When trigonal In₄N₂PAs in #156 is calculated with SCAN (remark: doubtful: it includes the strain energy of another functional's geometry), the heat of formation is 0.0 eV atom⁻¹.